According to r2SCAN, SnMgCa (P4/nmm, #129) has a hull distance of 24 meV atom⁻¹, a crystal binding energy relative to isolated atoms of 2.98 eV/atom, a ρ of 3.69 g/cc and an energy of formation including the spin-orbit interaction of -0.627 eV/atom.

At the r2SCAN+rVV10 level, Ba2HgS5 (Pnma) shows a hull distance of 0.0 meV atom⁻¹, a crystal binding energy relative to isolated atoms of 3.95 eV/atom, a ρ of 4.82 g/cc and an energy of formation including the spin-orbit interaction of -1.382 eV/atom.

According to r2SCAN, Be2RaH6 (C2/c, #15) has a hull distance of 0.0 meV atom⁻¹, a crystal binding energy relative to isolated atoms of 2.88 eV/atom, a ρ of 4.16 g/cc and an energy of formation including the spin-orbit interaction of -0.313 eV/atom.

According to r2SCAN, HfAgRbS3 (P2_1/m, #11) has a hull distance of 0.0 meV atom⁻¹, a crystal binding energy relative to isolated atoms of 4.52 eV/atom, a ρ of 5.26 g/cc and an energy of formation including the spin-orbit interaction of -1.375 eV/atom.

According to r2SCAN, Be2LiK2F7 (P-42_1m, #113) has a hull distance of 0.0 meV atom⁻¹, a crystal binding energy relative to isolated atoms of 4.78 eV/atom and a ρ of 2.39 g/cc.

At the r2SCAN level, BaTaF7 (Pa-3) shows a hull distance of 0.0 meV atom⁻¹, a crystal binding energy relative to isolated atoms of 5.64 eV/atom, a ρ of 6.16 g/cc and an energy of formation including the spin-orbit interaction of -3.849 eV/atom.

According to r2SCAN, Ca3Pm2UN6 (C2/m) (remark: 4f levels left out) has a hull distance of 1 meV atom⁻¹ and a ρ of 6.52 g/cc.

According to r2SCAN, PaMg5N5 (C2/m, #12) has a hull distance of 69 meV atom⁻¹, a crystal binding energy relative to isolated atoms of 4.66 eV/atom, a ρ of 4.95 g/cc and an energy of formation including the spin-orbit interaction of -1.138 eV/atom.

At the r2SCAN+U level, Ba4AgCuO6 (Cmcm) shows a hull distance of 0.0 meV atom⁻¹ and a ρ of 6.40 g/cc.

According to r2SCAN+rVV10, MnCaBaS3 (Cmcm, #63) has a hull distance of 40 meV atom⁻¹, a crystal binding energy relative to isolated atoms of 4.86 eV/atom and a ρ of 3.70 g/cc.

According to r2SCAN+rVV10, C17H17FO2 (P-1, #2) has a hull distance of 188 meV atom⁻¹, a crystal binding energy relative to isolated atoms of 4.98 eV/atom and a ρ of 1.41 g/cc.

According to r2SCAN+rVV10, Ac2NSBr (C2/m) has a hull distance of 23 meV atom⁻¹, a crystal binding energy relative to isolated atoms of 5.56 eV/atom, a ρ of 6.84 g/cc and an energy of formation including the spin-orbit interaction of -2.146 eV/atom.

At the r2SCAN+U level, UCs3Br2Cl6 (C2/m, #12) shows a hull distance of 74 meV atom⁻¹ and a ρ of 3.43 g/cc.

At the r2SCAN level, KCdN3O6 (R3, #146) shows a hull distance of 112 meV atom⁻¹, a crystal binding energy relative to isolated atoms of 3.73 eV/atom and a ρ of 3.20 g/cc.

At the r2SCAN level, GaCo2Nb2Sb (I-42d, #122) shows a hull distance of 15 meV atom⁻¹, a crystal binding energy relative to isolated atoms of 5.01 eV/atom, a ρ of 8.38 g/cc and an energy of formation including the spin-orbit interaction of -0.390 eV/atom.

At the r2SCAN level, InCa2O3F (P4/nmm, #129) shows a hull distance of 210 meV atom⁻¹, a crystal binding energy relative to isolated atoms of 5.03 eV/atom and a ρ of 4.28 g/cc.

According to r2SCAN, AgBi6O20As4 (P-1, #2) has a hull distance of 0.0 meV atom⁻¹, a crystal binding energy relative to isolated atoms of 4.08 eV/atom, a ρ of 7.34 g/cc and an energy of formation including the spin-orbit interaction of -1.244 eV/atom.

According to r2SCAN+rVV10, Pu2URb2Se6 (C2/m, #12) has a hull distance of 8 meV atom⁻¹, a crystal binding energy relative to isolated atoms of 4.58 eV/atom, a ρ of 6.10 g/cc and an energy of formation including the spin-orbit interaction of -1.725 eV/atom.

At the r2SCAN+rVV10 level, SrBaS2 (P4/mmm, #123) shows a hull distance of 36 meV atom⁻¹, a crystal binding energy relative to isolated atoms of 5.01 eV/atom and a ρ of 3.98 g/cc.

At the r2SCAN level, GaMo4Se4S4 (F-43m) shows a hull distance of 0.0 meV atom⁻¹, a crystal binding energy relative to isolated atoms of 4.48 eV/atom and a ρ of 5.76 g/cc.

At the r2SCAN level, KNa5H6 (C2/m) shows a hull distance of 24 meV atom⁻¹, a crystal binding energy relative to isolated atoms of 1.95 eV/atom and a ρ of 1.45 g/cc.

At the r2SCAN+rVV10 level, C12H9Cl2CuN3S (Cc) shows a hull distance of 274 meV atom⁻¹, a crystal binding energy relative to isolated atoms of 4.99 eV/atom and a ρ of 1.96 g/cc.

At the r2SCAN+rVV10 level, C10H4O4Pb (P-1) shows a hull distance of 287 meV atom⁻¹, a crystal binding energy relative to isolated atoms of 5.64 eV/atom, a ρ of 3.00 g/cc and an energy of formation including the spin-orbit interaction of -0.308 eV/atom.

At the r2SCAN level, Na4Zr2Ge3O12 (R-3c) shows a hull distance of 14 meV atom⁻¹, a crystal binding energy relative to isolated atoms of 5.36 eV/atom and a ρ of 3.91 g/cc.

At the r2SCAN level, AlGd3S6 (Cmc2_1, #36) shows a hull distance of 0.0 meV atom⁻¹, a crystal binding energy relative to isolated atoms of 5.44 eV/atom and a ρ of 4.90 g/cc.

According to r2SCAN+U+rVV10, Co2RbSbBr8 (R-3, #148) has a hull distance of 70 meV atom⁻¹, a ρ of 4.28 g/cc and an energy of formation including the spin-orbit interaction of -0.839 eV/atom.

At the r2SCAN level, IrRb3F8 (P6_3mc, #186) shows a hull distance of 0.0 meV atom⁻¹, a crystal binding energy relative to isolated atoms of 3.76 eV/atom, a ρ of 4.83 g/cc and an energy of formation including the spin-orbit interaction of -2.414 eV/atom.

According to r2SCAN, K2CeUO6 (Fm-3m) has a hull distance of 32 meV atom⁻¹, a crystal binding energy relative to isolated atoms of 5.90 eV/atom, a ρ of 5.68 g/cc and an energy of formation including the spin-orbit interaction of -3.109 eV/atom.

According to r2SCAN+rVV10, C9H15GdO12 (Cc, #9) has a hull distance of 69 meV atom⁻¹, a crystal binding energy relative to isolated atoms of 4.90 eV/atom and a ρ of 2.58 g/cc.

At the r2SCAN+U level, Mn2AsPO7 (Cm, #8) shows a hull distance of 5 meV atom⁻¹ and a ρ of 4.10 g/cc.

In experiments on H2 (hcp, P63/mmc), the density is 0.088 g/cm³ (4 K). In experiments on H2 (solid, P63/mmc), the cohesive energy is 2.25 eV per atom (heat of atomization at melting point). According to r2SCAN+rVV10, H (P6_3/mmc, #194) has a hull distance of 0.0 meV atom⁻¹, a crystal binding energy relative to isolated atoms of 2.34 eV/atom and a ρ of 0.13 g/cc.

At the r2SCAN level, matlockite-type NdOCl (remark: 4f levels left out) shows a hull distance of 0.0 meV atom⁻¹ and a ρ of 5.82 g/cc.